Simulation summary

r2SCAN gives Nb3Pd2 (space group No. 139) a density of electronic states at ε_F of 0.79 per eV per atom.
r2SCAN gives MgAg2ZnAl (space group No. 156) a density of electronic states at ε_F of 0.25 per eV per atom.
r2SCAN gives CoGe2 (cobalt digermanide) (space group No. 64) a density of electronic states at ε_F of 0.33 per eV per atom.
r2SCAN gives NiZn5 (space group No. 189) a density of electronic states at ε_F of 0.30 per eV per atom.
r2SCAN predicts that RhPdAl (space group No. 107) has a density of electronic states at ε_F of 0.47 per eV per atom.
r2SCAN gives AuGaSn (space group No. 216) a density of electronic states at ε_F of 0.30 per eV per atom.
r2SCAN gives Nb2BeGe (space group No. 11) a density of electronic states at ε_F of 0.22 per eV per atom.
r2SCAN predicts that ZrNi4P2 (space group No. 136) has a density of electronic states at ε_F of 0.82 per eV per atom.